Simulation summary

With PBEsol, we obtain for HfSnO4 [Cmmm] a unit cell volume (Z = 2) of 149.6 Å³. With PBEsol, we obtain for B4PAsSb2 [#156] a unit cell volume (Z = 1) of 121.7 Å³. With vdW-DF3-opt2, we obtain for Sn2Ge3C [#8] a cell volume of 265.3 Å³, a number of formula units Z of 2 and a volume per atom of 22.11 Å³. With r²SCAN+D4, we obtain for ReO3-type uranium(VI) oxide a conventional cell volume of 70.68 Å³ and a number of formula units Z of 1. With r²SCAN, we obtain for Pr2ZrTiAs2 [#115] a volume of the conventional unit cell of 139.6 Å³, a number of formula units Z of 1 and a volume per atom of 23.27 Å³. With HSEsol, we obtain for Ba3ZnSb2O9 [P63/mmc] a unit cell volume (Z = 2) of 418.2 Å³ and a volume per atom of 13.94 Å³. With PBEsol, we obtain for Sr2SnNbO6 [Pmm2] a unit cell volume (Z = 1) of 134.1 Å³. Calculations on La2Zn5In3 [#115] with LDA yield a unit cell volume of 208.7 Å³ and a number of formula units Z of 1. Calculations on Ge2SiN4 [#6] with SevenNet-l3i5+D3(BJ) (machine-learned potential) yield a volume of the conventional unit cell of 164.8 Å³ and a number of atoms in the cell of 14. Calculations on LiMnCoSb [#216] with r²SCAN yield a conventional cell volume of 219.5 Å³ and a number of atoms in the cell of 16. Calculations on Mg3Au6Zn [#11] with r²SCAN yield a volume of the conventional unit cell of 342.2 Å³, a number of formula units Z of 2 and a volume per atom of 17.11 Å³. With rVV10, we obtain for SnPbSi4Ge6 [#5] a cell volume V (24 atoms) of 611.0 Å³. Calculations on Hf3ZrN3 [#160] with HSE06 yield a unit cell volume (hexagonal axes) of 280.6 Å³ and a number of atoms in the cell of 21. With GAM, we obtain for Sr2RuGa [#160] a cell volume (hexagonal axes) of 395.1 Å³, a number of formula units Z of 3 and a volume per atom of 32.92 Å³. Calculations on Mg2AuAs [Fm-3m] with MACE-MPA-0 (machine-learned potential) yield a volume of the conventional unit cell (16 atoms) of 304.2 Å³ and a volume per atom of 19.01 Å³. Calculations on Mg4ZnSe5 [#36] with r²SCAN yield a volume of the unit cell (40 atoms) of 1023 Å³.